DFT results

Task: estimate the GGA-PBEsol result for orthorhombic Mo2As2P in Imm2.
Answer: volume of the conventional unit cell (Z = 4) 333.7 Å³ and volume per atom 16.69 Å³

Q: What does DFT-LDA give for orthorhombic Zn2CuAg in Imma?
A: The volume of the conventional unit cell is 216.8 Å³, the number of atoms in the cell is 16 and the volume per atom is 13.55 Å³.

Q: What does r2SCAN meta-GGA give for orthorhombic Ba2CuO3 in Immm?
A: The volume of the conventional unit cell (Z = 2) is 204.4 Å³.

Q: What does MS-PBEl give for BaZrPd2Sb2 in P-3m1?
A: The volume of the conventional unit cell (Z = 1) is 148.8 Å³ and the volume per atom is 24.80 Å³.

Q: What does PET-OMat-S (machine-learned potential) give for trigonal HgZnSe2 in P3m1?
A: The volume of the conventional unit cell is 108.4 Å³, the number of formula units Z is 1 and the volume per atom is 27.09 Å³.

Task: estimate the GGA-PBE result for orthorhombic Fe3Co in Cmmm.
Answer: volume of the conventional unit cell 92.91 Å³ and number of atoms in the cell 8

Q: What does GGA-PBEsol give for cubic double perovskite Sr2ZnWO6?
A: The volume of the conventional unit cell is 500.1 Å³ and the number of formula units Z is 4.

Task: estimate the r²SCAN+U result for orthorhombic MnTiO4 in Pmmm.
Answer: volume of the conventional unit cell (Z = 2) 118.7 Å³ and volume per atom 9.890 Å³